Computed values

Sr3In(BO3)3 (space group R-3, #148); DFT-r2SCAN; nearest-neighbour B–O distance 1.36 Å; nearest-neighbour In–O distance 2.14 Å; nearest-neighbour Sr–O distance 2.49 Å
Sc2GaTe (space group Cmcm); DFT-r2SCAN (remark: metallic, and in good metals electrons carry most of the heat); ratio of bulk modulus to shear modulus 1.56; longitudinal speed of sound 4.87 km/s; S-wave velocity V_S 2.86 km/s; average sound velocity 3.17 km/s; Debye temperature θ_D 334 K; minimal lattice thermal conductivity (k_min) 0.74 W m⁻¹ K⁻¹
CaSn3S4 (space group Cmmm, #65); DFT-r2SCAN; reflectivity (450 nm) 43 %; reflectivity (550 nm) 41 %; reflectivity (633 nm) 41 %; reflectivity (650 nm) 41 %
Ba4Ti11O26 (space group P1, #1); DFT-r2SCAN; heat of formation -3.36 eV/atom